Calculated properties

At the r²SCAN level, Ra$_{2}$InTaO$_{6}$ (Fm$\bar{3}$m) shows a magnetic moment of 0.00 μB/formula unit. At the r2SCAN+U level, FeAsO$_{4}$ (Pnma) shows a magnetic moment of 0.00 μB/formula unit. According to r²SCAN, BaFePO$_{5}$ (C2) (remark: another spin order may be lower) has a magnetic moment of 1.66 μB/formula unit. According to r²SCAN, Sr$_{2}$AlVO$_{6}$ (Fm$\bar{3}$m) has a magnetic moment of 0.00 μB/formula unit.